Calculated properties

Q: What does TM give for the (110) surface of Ba2ZnSn [Fm-3m] (8.7 Å film) (remark: doubtful)?
A: The vacuum work function is 2.86 eV.

Task: estimate the r²SCAN result for the (112) surface of Sm2Ir2Cd [Immm].
Answer: vacuum work function 3.42 eV